DFT results

HSEsol predicts that RbLuHfO4 (Pmmn) has a volume of the conventional unit cell of 490.8 Å³ and a number of atoms in the cell of 28.
SevenNet-l3i5 (machine-learned potential) predicts that Ti7Nb6 (R-3m) has a volume of the conventional unit cell (hexagonal axes, 39 atoms) of 709.8 Å³.
LDA gives CrCo4Ga3 (P4/mmm) a unit cell volume of 88.16 Å³ and a number of formula units Z of 1.
PBEsol predicts that Lu4FeZn3 (P4/mmm) has a unit-cell volume of 153.5 Å³ and a number of atoms in the cell of 8.
r2SCAN gives SrS3 (Aea2) a conventional cell volume (Z = 4) of 402.8 Å³ and a volume per atom of 25.18 Å³.
PBEsol predicts that MgZn3Hf4N8 (C2) (remark: doubtful: it relaxed to a cell whose proportions differ from the given one's by over 8%) has a unit-cell volume (32 atoms) of 429.2 Å³ and a volume per atom of 13.41 Å³.
PET-MAD-S 1.6+D3(BJ) (machine-learned potential) gives PbSrTi2O6 (Fm-3m) a cell volume V (40 atoms) of 476.4 Å³.
r2SCAN+rVV10 gives Al2O2BrCl (Amm2) a volume of the unit cell of 195.7 Å³ and a number of atoms in the cell of 12.